[DFT-PBE] MgCdS2 (P3m1): cell volume per atom = 24.5 Å³ per atom
[optB88-vdW] KNa3F4 (Pm-3m): cell volume per atom = 14.8 Å³ per atom
[HSE06@PBE] zinc-blende ZnS (F-43m), -1% (001) biaxial strain: computed E_g = 3.41 eV [experiment: unstrained ZnS (sphalerite, F-43m): band gap = 3.6 eV]
[DFT (LDA)] Na7LiS4 (P-43m): polycrystalline shear wave velocity = 3.123 km/s, θ_D^el = 373.8 K
[DFT-r2SCAN] MnFe2As (Fm-3m): net magnetization = 0.00 μ_B/atom
[DFT-PBEsol] Mg2Cd (Fm-3m), on the lattice of Mg2Sn: ⟨d_NN⟩ = 2.921 Å, average of the 8 shortest interatomic distances from the Cd site = 2.921 Å
[DFT-PBE] YAsS (P4/nmm): ρ_calc = 5.22 g/cm3, formation energy with respect to competing phases = 20 meV per atom, E_coh = 4.97 eV per atom, density of states at the Fermi level = 0.068 per eV per atom
[DFT-r2SCAN] Ba2ZnSb2 (Ibam): computed E_g = 0.61 eV
[DFT-PBE] BaAlSi (P213): ρ_calc = 3.78 g/cm3, formation energy with respect to competing phases = 87 meV per atom, E_coh = 3.60 eV per atom, density of states at the Fermi level = 0.33 per eV per atom
[DFT-PBEsol] Ca3AsCl3 (Pm-3m): minimum optical phonon frequency ω_min at the Γ point (imaginary modes negative) = 70.30 cm^-1, direction-averaged lattice contribution to the thermal conductivity at room temperature = 3.504 W/mK, average κ_L at room temperature (isotopically pure) = 3.551 W/mK
[PBEsol+D3] Zn3S2Se (I-4m2): directionally averaged hole effective mass (harmonic mean) = 0.348 m0
[PET-OMAD-S (machine-learned potential)] Ti2HfC3 (I4/mmm): formation enthalpy = -0.90 eV per atom
[revPBE] Ca2TeS (P4/mmm): directionally averaged hole effective mass (harmonic mean) = 0.352 m0
[DFT-r2SCAN] Ba2YCu3O8 (P4/mmm): formation enthalpy = -1.89 eV per atom
[DFT-r2SCAN] Li8NS (Pm-3m): computed E_g = 0.00 eV
[r²SCAN+D4] ZnSiN2 (R3m), +1.5% (0001) biaxial strain: effective mass of electrons = 0.24 m0